Simulation summary

When Al3AgLa (Cmcm) is calculated with DFT (r2SCAN), the number of 5d electrons per lanthanum atom in filled states is 2.3, the mean energy of the filled lanthanum 5d states measured from the Fermi level is -2.00 eV, the number of 4f electrons per lanthanum atom in filled states is 0.1, the mean energy of the filled lanthanum 4f states measured from the Fermi level is -1.61 eV, the number of 4d electrons per silver atom in filled states is 9.7 and the mean energy of the filled silver 4d states measured from the Fermi level is -5.80 eV.

When CoY2La2 (C2/m) is calculated with DFT (r2SCAN), the site-averaged Co spin moment m_s in atom-centred spheres is 0.11 μB.